DFT results

PBEsol+DMFT run on Nb2NiAl3 [R-3m] finished: γ_el = 9.264 mJ/(mol K²)
PBEsol+DMFT run on MoIrPt8 [P4/m] finished: γ_el = 22.04 mJ/(mol K²)
PBEsol+DMFT run on PtCo3Al4 [P4/mmm] finished: γ_el = 7.040 mJ/(mol K²)
PBEsol+DMFT run on D019 Ti3In [P63/mmc] finished: γ_el = 11.076 mJ/(mol K²)
PBEsol+DMFT run on NiAsO4 [I41md] finished: γ_el = 26.478 mJ/(mol K²)
PBEsol+DMFT run on YNiAs [P63/mmc] finished: γ_el = 3.048 mJ/(mol K²)
PBEsol+DMFT run on TaMo2WTe8 [Imm2] finished: γ_el = 6.92 mJ/(mol K²)
PBEsol+DMFT run on ScHfRu2 [Immm] finished: γ_el = 4.416 mJ/(mol K²)